Simulation summary

* Ta2Cr3Ge (space group R-3m, No. 166): r2SCAN imaginary part of the interband dielectric function at 0.5 eV 72, imaginary part of the interband dielectric function at 0.75 eV 54, imaginary part of the interband dielectric function at 1 eV 46, imaginary part of the interband dielectric function at 1.25 eV 43, imaginary part of the interband dielectric function at 1.5 eV 38, imaginary part of the interband dielectric function at 2 eV 30
* Y2ScZnC (space group P4/mmm, No. 123): r2SCAN imaginary part of the interband dielectric function at 0.5 eV 23, imaginary part of the interband dielectric function at 0.75 eV 19, imaginary part of the interband dielectric function at 1 eV 18, imaginary part of the interband dielectric function at 1.25 eV 16, imaginary part of the interband dielectric function at 1.5 eV 17, imaginary part of the interband dielectric function at 2 eV 10
* Mg2Pd3In (space group P-3m1, No. 164): r2SCAN imaginary part of the interband dielectric function at 0.5 eV 67, imaginary part of the interband dielectric function at 0.75 eV 17, imaginary part of the interband dielectric function at 1 eV 6.8, imaginary part of the interband dielectric function at 1.25 eV 3.9, imaginary part of the interband dielectric function at 1.5 eV 2.8, imaginary part of the interband dielectric function at 2 eV 4.6
* Rh2Si (space group Pnma, No. 62): r2SCAN imaginary part of the interband dielectric function at 3 eV 14, imaginary part of the interband dielectric function at 5 eV 8.0
* YPtSi (space group Pnma, No. 62): r2SCAN imaginary part of the interband dielectric function at 0.5 eV 35, imaginary part of the interband dielectric function at 0.75 eV 24, imaginary part of the interband dielectric function at 1 eV 17, imaginary part of the interband dielectric function at 1.25 eV 17, imaginary part of the interband dielectric function at 1.5 eV 19, imaginary part of the interband dielectric function at 2 eV 14
* Sr2AuZn3Ge4 (space group P-4m2, No. 115): r2SCAN imaginary part of the interband dielectric function at 0.5 eV 80, imaginary part of the interband dielectric function at 0.75 eV 43, imaginary part of the interband dielectric function at 1 eV 29, imaginary part of the interband dielectric function at 1.25 eV 15, imaginary part of the interband dielectric function at 1.5 eV 9.5, imaginary part of the interband dielectric function at 2 eV 15
* Ru6AlSi5 (space group Immm, No. 71): r2SCAN imaginary part of the interband dielectric function at 0.5 eV 18, imaginary part of the interband dielectric function at 0.75 eV 6.2, imaginary part of the interband dielectric function at 1 eV 2.7, imaginary part of the interband dielectric function at 1.25 eV 3.0, imaginary part of the interband dielectric function at 1.5 eV 4.3, imaginary part of the interband dielectric function at 2 eV 9.1
* LaRuGa3 (space group Pm-3m, No. 221): r2SCAN imaginary part of the interband dielectric function at 0.5 eV 56, imaginary part of the interband dielectric function at 0.75 eV 35, imaginary part of the interband dielectric function at 1 eV 32, imaginary part of the interband dielectric function at 1.25 eV 33, imaginary part of the interband dielectric function at 1.5 eV 25, imaginary part of the interband dielectric function at 2 eV 22
* Co5Zn (space group P-62m, No. 189): r2SCAN imaginary part of the interband dielectric function at 0.5 eV 69, imaginary part of the interband dielectric function at 0.75 eV 63, imaginary part of the interband dielectric function at 1 eV 37, imaginary part of the interband dielectric function at 1.25 eV 30, imaginary part of the interband dielectric function at 1.5 eV 30, imaginary part of the interband dielectric function at 2 eV 25
* PrPt2 (space group Fd-3m): r2SCAN imaginary part of the interband dielectric function at 3 eV 15, imaginary part of the interband dielectric function at 5 eV 8.5
* Co2NiInC (space group P4/mmm, No. 123): r2SCAN imaginary part of the interband dielectric function at 3 eV 9.0, imaginary part of the interband dielectric function at 5 eV 15
* ordered SrGa1.5Al0.5 (space group P-6m2, No. 187): r2SCAN imaginary part of the interband dielectric function at 0.5 eV 18, imaginary part of the interband dielectric function at 0.75 eV 20, imaginary part of the interband dielectric function at 1 eV 16, imaginary part of the interband dielectric function at 1.25 eV 10, imaginary part of the interband dielectric function at 1.5 eV 21, imaginary part of the interband dielectric function at 2 eV 12
* ScCo2RhB (space group P4/mmm, No. 123): r2SCAN imaginary part of the interband dielectric function at 3 eV 17, imaginary part of the interband dielectric function at 5 eV 8.1
* Zr2AgN (space group Cmcm, No. 63): r2SCAN imaginary part of the interband dielectric function at 0.5 eV 48, imaginary part of the interband dielectric function at 0.75 eV 39, imaginary part of the interband dielectric function at 1 eV 36, imaginary part of the interband dielectric function at 1.25 eV 36, imaginary part of the interband dielectric function at 1.5 eV 29, imaginary part of the interband dielectric function at 2 eV 17
* TiRhPtAl (space group I-4m2, No. 119): r2SCAN imaginary part of the interband dielectric function at 0.5 eV 35, imaginary part of the interband dielectric function at 0.75 eV 29, imaginary part of the interband dielectric function at 1 eV 28, imaginary part of the interband dielectric function at 1.25 eV 24, imaginary part of the interband dielectric function at 1.5 eV 20, imaginary part of the interband dielectric function at 2 eV 27
* CaCu5-type LaNi5 (space group P6/mmm): r2SCAN imaginary part of the interband dielectric function at 0.5 eV 73, imaginary part of the interband dielectric function at 0.75 eV 46, imaginary part of the interband dielectric function at 1 eV 43, imaginary part of the interband dielectric function at 1.25 eV 37, imaginary part of the interband dielectric function at 1.5 eV 31, imaginary part of the interband dielectric function at 2 eV 24